Task: estimate the HSE06+SOC result for n-type conduction in BaCuLaS₃ (Pnma).
Answer: peak thermoelectric power factor per relaxation time at room temperature 4.3 ×10¹⁰ W/(m K² s), peak thermoelectric power factor per relaxation time at 600 K 11 ×10¹⁰ W/(m K² s) and peak thermoelectric power factor per relaxation time at 900 K 18 ×10¹⁰ W/(m K² s)

Task: estimate the r2SCAN+SOC result for n-type conduction in barium sulphate (Pnma).
Answer: peak τ-scaled power factor σS²/τ at room temperature under the constraint abs(S) ≥ 100 μV K⁻¹ 2.9 ×10¹⁰ W/(m K² s) and peak τ-scaled power factor σS²/τ at 600 K under the constraint abs(S) ≥ 100 μV K⁻¹ 7.5 ×10¹⁰ W/(m K² s)

Task: estimate the r2SCAN+SOC result for p-type carriers in ordered BaSr₁.₅Ca₀.₅MgSi₂O₈ (Pm).
Answer: peak thermoelectric power factor per relaxation time at room temperature 17 ×10¹⁰ W/(m K² s), peak thermoelectric power factor per relaxation time at 600 K 25 ×10¹⁰ W/(m K² s) and peak thermoelectric power factor per relaxation time at 900 K 27 ×10¹⁰ W/(m K² s)

Q: What does HSE06+SOC give for n-type conduction in Ca₃O₆Se (R3̄)?
A: The peak thermoelectric power factor per relaxation time at room temperature is 3.5 ×10¹⁰ W/(m K² s), the peak thermoelectric power factor per relaxation time at 600 K is 9.6 ×10¹⁰ W/(m K² s) and the peak thermoelectric power factor per relaxation time at 900 K is 16 ×10¹⁰ W/(m K² s).

Task: estimate the r2SCAN+SOC result for n-type conduction in F₈O₂V₂Zn (P1̄) (remark: The electrons are so heavy that they may hop rather than move in bands, which the calculation assumes).
Answer: peak thermoelectric power factor per relaxation time at room temperature 7.8 ×10¹⁰ W/(m K² s), peak thermoelectric power factor per relaxation time at 600 K 6.6 ×10¹⁰ W/(m K² s) and peak thermoelectric power factor per relaxation time at 900 K 5.0 ×10¹⁰ W/(m K² s)

Task: estimate the HSE06+SOC result for n-type conduction in AgO₈ScSe₂ (C2/m).
Answer: peak τ-scaled power factor σS²/τ at room temperature under the constraint abs(S) ≥ 100 μV K⁻¹ 3.1 ×10¹⁰ W/(m K² s) and peak τ-scaled power factor σS²/τ at 600 K under the constraint abs(S) ≥ 100 μV K⁻¹ 17 ×10¹⁰ W/(m K² s)

Task: estimate the HSE06 result for p-type carriers in AgErSi (P6̄2m).
Answer: peak thermoelectric power factor per relaxation time at room temperature 6.8 ×10¹⁰ W/(m K² s), peak thermoelectric power factor per relaxation time at 600 K 13 ×10¹⁰ W/(m K² s) and peak thermoelectric power factor per relaxation time at 900 K 18 ×10¹⁰ W/(m K² s)

Q: What does r2SCAN+SOC give for electrons in Cs2HgPdCl6 (I4/mmm) (remark: The undoped crystal's own electrons and holes change the coefficient by 10 μV/K or more up to 10¹⁸ per cm³ at 900 K, and the second set's often at heavier doping and lower temperature too. Those values hang on the gap, and on giving electrons and holes the same relaxation time. r2SCAN usually makes a gap too narrow. HSE06 gives these bands a gap of 2.15 eV)?
A: The peak thermoelectric power factor per relaxation time at room temperature is 13 ×10¹⁰ W/(m K² s), the peak thermoelectric power factor per relaxation time at 600 K is 27 ×10¹⁰ W/(m K² s) and the peak thermoelectric power factor per relaxation time at 900 K is 33 ×10¹⁰ W/(m K² s).

Task: estimate the r2SCAN+SOC result for holes in SrHfGeO5 (C2/c).
Answer: peak thermoelectric power factor per relaxation time at room temperature 30 ×10¹⁰ W/(m K² s), peak thermoelectric power factor per relaxation time at 600 K 38 ×10¹⁰ W/(m K² s) and peak thermoelectric power factor per relaxation time at 900 K 40 ×10¹⁰ W/(m K² s)

Task: estimate the r2SCAN+SOC result for n-type conduction in germanium disulphide (P4₂/nmc).
Answer: peak thermoelectric power factor per relaxation time at room temperature 19 ×10¹⁰ W/(m K² s), peak thermoelectric power factor per relaxation time at 600 K 56 ×10¹⁰ W/(m K² s) and peak thermoelectric power factor per relaxation time at 900 K 95 ×10¹⁰ W/(m K² s)

Task: estimate the r2SCAN+SOC result for p-type carriers in BaF₇Ta (P2₁/m) (remark: The holes are so heavy that they may hop rather than move in bands, which the calculation assumes).
Answer: peak thermoelectric power factor per relaxation time at room temperature 10 ×10¹⁰ W/(m K² s), peak thermoelectric power factor per relaxation time at 600 K 11 ×10¹⁰ W/(m K² s) and peak thermoelectric power factor per relaxation time at 900 K 9.9 ×10¹⁰ W/(m K² s)

Q: What does HSE06+SOC give for n-type conduction in F₅O₂Pb₂V (P1̄)?
A: The peak thermoelectric power factor per relaxation time at room temperature is 7.5 ×10¹⁰ W/(m K² s), the peak thermoelectric power factor per relaxation time at 600 K is 8.7 ×10¹⁰ W/(m K² s) and the peak thermoelectric power factor per relaxation time at 900 K is 8.3 ×10¹⁰ W/(m K² s).